formula & symmetry & case & theory & result & measured \\
\hline
InAl3As2Sb2 & R3m & - & LAK & calculated smallest direct gap 1.129 eV & - \\
CuCr2O4 & I41/amd & at 300 K & r2SCAN+U & lattice thermal conductivity within one 100 nm grain (a) 4.6 W/(m K); lattice thermal conductivity within one 100 nm grain (b) 4.6 W/(m K); lattice thermal conductivity within one 100 nm grain (c) 3.8 W/(m K) & - \\
stannite-type Cu$_{2}$SiTe$_{4}$Zn & - & - & r2SCAN+rVV10 & density 5.79 g/cm³; energy above competing phases 11 meV/atom; cohesive energy 3.29 eV/atom & density 5.77 g/cm³ (stannite, 300 K, X-ray) \\
FeCoAs & P-62m & - & DFT-r2SCAN & spin polarisation of the current, negative for the minority spin 0.00 %; lowest plasma frequency of any direction 0.89 eV; highest plasma frequency of any direction 1.19 eV; resistivity times mean free path 70.5 10⁻¹⁶ Ω m²; resistivity times mean free path, along the best axis 61.2 10⁻¹⁶ Ω m²; resistivity times mean free path, along the worst axis 101.8 10⁻¹⁶ Ω m² & - \\
NiO$_{9}$Pu$_{2}$Rb$_{3}$ & #164 & - & r2SCAN+U & energy above hull 104 meV/atom; density 7.22 g/cm³; formation energy with spin-orbit coupling -2.321 eV/atom & - \\
Heusler Co$_{2}$GeZn & - & - & DFT-r2SCAN & interband ε2 (0.5 eV) 16; interband ε2 (0.75 eV) 20; interband ε2 (1 eV) 24; interband ε2 (1.25 eV) 22; interband ε2 (1.5 eV) 19; interband ε2 (2 eV) 18 & - \\
AuCr(SO4)2 & C2/m & - & r2SCAN+U & distance to the next valence band of its spin 0.00 eV & - \\
BaCuN & #15 & - & HSE06 + SOC & undoped Seebeck coefficient (third, 300 K) -556 μV/K; undoped Seebeck coefficient (third, 600 K) -318 μV/K; undoped Seebeck coefficient (third, 900 K) -245 μV/K & - \\
La$_{2}$O$_{2}$S$_{3}$Sr$_{2}$ & #12 & - & DFT (LDA) & volume 23.9 Å³ per atom & - \\
orthorhombic AlGaN$_{2}$ (010) [wurtzite (10-10)] on a rhombohedral GaF$_{3}$ (01$\bar{1}$2) substrate & - & - & r2SCAN+rVV10 & work of separation 1.04 J/m²; shortest distance across 1.90 Å; interface dipole -2.77 eV & - \\
Sr2Rh2ZnGa & Ibam & - & DFT-r2SCAN & field gradient Vzz (Zn) 1.12 ×10²¹ V/m²; field gradient's asymmetry (Zn) 0.11; quadrupole coupling size (Zn) 3.32 MHz; highest NQR line (Zn) 0.992 MHz; field gradient Vzz (Ga) -0.69 ×10²¹ V/m²; field gradient's asymmetry (Ga) 0.25 & - \\
Ba$_{2}$O$_{3}$Pd & #71 & - & rev-vdW-DF2 & magnetic moment 0.00 μB per atom & - \\